Simulation summary

* tetragonal NbV₅Rh₂ (P4̄m2): r²SCAN unscreened plasma frequency 3.68 eV, root-mean-square Fermi velocity 3.74 ×10⁵ m/s, bulk resistivity × electron mean free path 14.1 ×10⁻¹⁶ Ω m², ω_p,min 3.66 eV, maximum Drude plasma frequency 3.74 eV, ρ × λ (best axis) 13.9 ×10⁻¹⁶ Ω m²